r2SCAN with HSE06 band edges predicts that Cu vacancy in 2H-YCuO2 (P63/mmc) (remark: further charges may be stable) has an E_ZPL (electron capture, initial charge 0) of 3.37 eV, a reorganisation energy λ for electron capture by a centre of charge 0 of 0.52 eV, an average vibrational quantum for electron capture by a centre of charge 0 of 60 meV, a lower-bound estimate of the Huang–Rhys parameter S for electron trapping in charge state 0 of 8.8, a classical barrier for electron capture by multiphonon emission at a center of charge 0 of 3.85 eV and a peak emission energy E_em for electron capture at charge 0 (if radiative) of 2.84 eV.
DFT-r2SCAN predicts that CaCu(SeO3)2 (calcium copper selenite) (C2/c) has an average volume per atom of 14 Å³ per atom.
WC predicts that TlAgS (P4/nmm) has a median of the optical transition energies of 2.746 eV.
DFT-r2SCAN gives GdScGe (I4/mmm) a bulk modulus B_0 of 75 GPa.
r2SCAN+rVV10 predicts that K3GdAt6 (C2) has a mean atoms-in-molecules (AIM) basin volume for K of 23.0 Å3, a mean atoms-in-molecules (AIM) basin volume for Gd of 19.4 Å3 and a mean atoms-in-molecules (AIM) basin volume for At of 63.8 Å3.
HSE06+SOC predicts that ordered Sr0.5Ca1.5Si (Pmc21) has a σ/τ at zero doping and T = 600 K of 0.0020 ×10¹⁸ per Ω m s and a σ/τ at zero doping and T = 900 K of 0.051 ×10¹⁸ per Ω m s.
r2SCAN+rVV10 predicts that Rb2CuVS4 (Fddd) (at 300 kelvin) has a median speed of heat-carrying phonons along the lowest-κ direction of 1.2 km s⁻¹ and a median lifetime of phonons carrying heat along the worst-conducting direction of 12 ps.
DD-RSH-CAM predicts that a potassium dopant on a barium site (KBa) in BaSi(PO4)2 (C2/m) (remark: further charges may be stable) has a (−/0) thermodynamic transition level above the valence band edge of 2.00 eV and a (−/0) thermodynamic transition level below the conduction band edge of 7.90 eV.
DFT-PBEsol predicts that BaPa2P4 (I-42d) has a bulk modulus B_0 of 95 GPa.
SevenNet-0 (machine-learned potential) gives EuHCl (P4/nmm) an average volume per atom of 19 Å³ per atom.
DFT-r2SCAN predicts that SrCa2F7 (Cm) has a m*_DOS (electrons) of 19 m0, an effective conduction band density of states (300 K) of 2.2e+21 per cm³, a hole effective mass of 9.0 m0, a density of states effective mass of holes of 9.9 m0, an effective DOS N_v (T = 300 K) of 7.8e+20 per cm³ and a valence-band separation E_v1 − E_v2 within the VBM spin channel of 0.02 eV.
DFT-r2SCAN gives HfRuPtAl (I-4m2) a 5d orbital population per Hf atom (occupied states) of 2.9, an occupied Hf 5d band centre relative to E_F of -3.56 eV, a 4d orbital population per Ru atom (occupied states) of 7.5, an occupied Ru 4d band centre relative to E_F of -2.45 eV, a 5d orbital population per Pt atom (occupied states) of 8.8 and an occupied Pt 5d band centre relative to E_F of -4.60 eV.
DFT-r2SCAN predicts that BaMgSbF (P4/nmm) has a magnetic moment per atom of 0.0 μ_B/atom.
DFT-r2SCAN gives Nb21S8 (I4/m) a maximum phonon frequency of 416 cm^-1, an average phonon wavenumber of 211 cm^-1, a Debye temperature θ_D from the average phonon frequency of 404 K, a width of the widest forbidden frequency range between phonon bands of 28 cm^-1, a zero-point energy of 39.2 meV per atom and a specific heat c_v at 298 K of 0.297 kJ/(kg K).
GFN1-xTB (tight binding) gives BAl3P3As (Pm) a lowest zone-center optical phonon frequency (negative if imaginary) of 54.97 cm^-1.
HSE06+SOC predicts that holes in MgB4 (Pnma) has a (S²σ/τ)_max at T = 300 K of 3.0 ×10¹⁰ W/(m K² s), a (S²σ/τ)_max at T = 600 K of 7.9 ×10¹⁰ W/(m K² s) and a (S²σ/τ)_max at T = 900 K of 14 ×10¹⁰ W/(m K² s).